Computed values

1. 6R-CaGe2 (space group R-3m): DFT-r2SCAN resistivity times mean free path along worst axis 141 ×10⁻¹⁶ Ω m²
2. titanium telluride (Ti3Te4) (space group P6_3/m): r2SCAN+rVV10 resistivity times mean free path along worst axis 119 ×10⁻¹⁶ Ω m², spin polarisation of current -7 %